First-principles data

At the r2SCAN+rVV10 level, Bi2YLiNa2 (P-4m2) shows a volume of the unit cell of 189.1 Å³, a number of atoms in the cell of 6 and a volume per atom of 31.51 Å³.